Simulation summary

scheelite-type scandium vanadate (I4_1/a, tetragonal), biaxial ε∥ = +0.75%, (001) plane / PET-OMat-S (machine-learned potential) / energy relative to the unstrained cell: 1.123 meV/atom / mean in-plane stress, positive in tension: 2.194 GPa
strontium aluminum niobate (I4/m, tetragonal), uniaxial strain ε = -2.4% along [110] / PBEsol / energy relative to the unstrained cell: 5.608 meV/atom / uniaxial stress, positive in tension: -6.548 GPa
L12 TiPd3 (Pm-3m), -1.5% biaxial strain in the (111) plane / SevenNet-l3i5 (machine-learned potential) / energy relative to the unstrained cell: 6.182 meV/atom / mean in-plane stress, positive in tension: -4.534 GPa
C7H9NO2S (P1, triclinic), biaxial ε∥ = +0.75%, (100) plane / r²SCAN+D3(BJ) / energy relative to the unstrained cell: 0.080 meV/atom / mean in-plane stress, positive in tension: 0.243 GPa
Ce2O2S (P-3m1), +3% biaxial strain in the (0001) plane, other dimensions held / SevenNet-l3i5 (machine-learned potential) / energy relative to the unstrained cell: 19.76 meV/atom / mean in-plane stress, positive in tension: 5.323 GPa
K2TeBr4I2 (C2/m), -1% biaxial strain in the (010) plane / PET-MAD-S 1.6+D3(BJ) (machine-learned potential) / energy relative to the unstrained cell: 0.573 meV/atom / mean in-plane stress, positive in tension: -0.268 GPa
Cu2SiS3 (Cmc2_1, orthorhombic), biaxial ε∥ = -3%, (001) plane / r2SCAN / energy relative to the unstrained cell: 18.34 meV/atom / mean in-plane stress, positive in tension: -5.777 GPa
LaTaO4 (Cmc21), -3% biaxial strain in the (100) plane / SG4 / energy relative to the unstrained cell: 17.50 meV/atom / mean in-plane stress, positive in tension: -6.866 GPa
TiAgGa (P63/mmc), +1.5% biaxial strain in the (0001) plane / SevenNet-0 (machine-learned potential) / energy relative to the unstrained cell: 4.057 meV/atom / mean in-plane stress, positive in tension: 2.502 GPa
theta-Al2O3 (C2/m), +1% biaxial strain in the (001) plane / PBEsol / energy relative to the unstrained cell: 2.270 meV/atom / mean in-plane stress, positive in tension: 3.844 GPa
Ti2Sn (P6_3/mmc, hexagonal), shear strain of +2.4% between the [1-100] and [0001] directions / r2SCAN / energy relative to the unstrained cell: 1.869 meV/atom / shear stress: 1.366 GPa
barium nickelate (P6_3mc, hexagonal), uniaxial strain ε = -1.5% along [11-20] / PET-OMat-S (machine-learned potential) / energy relative to the unstrained cell: 1.343 meV/atom / uniaxial stress, positive in tension: -2.140 GPa